Co$_{2}$CsS$_{2}$ (space group I4/mmm), (100)-oriented surface, 3.7 Å thick / PBEsol+DMFT / electronic heat capacity coefficient γ: 88.00 mJ/(mol K²)